Simulation summary

Na2HgZnF8 (sodium mercury zinc fluoride) in P-1, #2 was studied in r2SCAN shifted to the HSE06 gap, where its calculated E_onset − Eg equals 0.00 eV, its direct absorption onset at α = 10 μm⁻¹ equals 1.56 eV, its α_dir(589 nm) equals 0.00 per μm and its photovoltaic efficiency limit of a 0.5 μm film from direct optical transitions equals 17.8 %.